formula & symmetry & functional & remark & net moment m per formula unit [Bohr magnetons] \\
\hline
CrS & P6$_{3}$/mmc, hexagonal & r2SCAN meta-GGA & not the ground state & 3.98 \\
Ca$_{2}$LuH$_{7}$ & P3m1, trigonal & r²SCANh & - & 0.00 \\
TiMnS4 & C2/m & BEEF-vdW & other calculations of this phase find no net moment & 2.97 \\
CeSi & Pnma, orthorhombic & vdW-DF3-opt2 & - & 0.77 \\
LaFeO$_{3}$ & P4mm, tetragonal & r²SCAN+rVV10 & - & 0.00 \\
Mn$_{5}$AgAs$_{2}$ & Pmmn, orthorhombic & r²SCAN+rVV10 & - & 0.92 \\
Ag3RuO4 & P-1 & r2SCAN meta-GGA & - & 0.00 \\
Ti$_{4}$Mo$_{2}$TcAg & P4mm, tetragonal & DFT (PBE) & - & 0.00 \\
Cs$_{2}$MnF$_{5}$ & P4/mmm, tetragonal & DFT (PBEsol) & - & 0.00 \\
Zr10ON10 & R3m & DFT (PBEsol) & - & 0.00 \\
LaV2Ru2Cu & Cmcm & r²SCAN+rVV10 & - & 0.00 \\
CaSnO$_{3}$ & Pnma, orthorhombic & HSE06 hybrid DFT & - & 0.00 \\